Simulation summary

CsClF6 in No. 166 | HSE06 | theoretical band gap E_g 4.39 eV
C12H5Cl2N5O7 in No. 2 | r2SCAN+rVV10 | theoretical band gap E_g 2.29 eV
antiperovskite Sr3PbO in Pm-3m | HSE06 | theoretical band gap E_g 0.17 eV
Ba3Fe3Si2TaO14 in P321, spins up-up-down | SOGGA | theoretical band gap E_g 1.03 eV
Al9FeMg in No. 194 | r2SCAN | theoretical band gap E_g 0.00 eV
Nb2Ti2TlK3Te8 in No. 164 | r2SCAN | theoretical band gap E_g 0.00 eV
Hf4C3O in No. 65 | HISS | theoretical band gap E_g 0.00 eV
hcp Ar in P63/mmc | HSE06+D3 | theoretical band gap E_g 10.19 eV [experimental value: Ar (fcc, Fm-3m): band gap = 14.2 eV]
AlCd2CuSe4 in No. 8 | r2SCAN | theoretical band gap E_g 0.45 eV
Co3YRa2O7 in No. 10 | HSE06 | theoretical band gap E_g 0.00 eV
GaLiSiSe4 in No. 23 | HSEsol | theoretical band gap E_g 2.76 eV
AlTi3O in No. 63 | r2SCAN | theoretical band gap E_g 0.00 eV
Am3AlO6 in No. 36 | HSE06 | theoretical band gap E_g 2.63 eV
Fe6Ba7S14 in No. 15 | HSE06 | theoretical band gap E_g 2.50 eV
NpLiRbTe3 in No. 63 | HSE06 | theoretical band gap E_g 1.47 eV
Sc4Zr3O12 (scandium zirconate) in No. 2 | HSE06 | theoretical band gap E_g 5.83 eV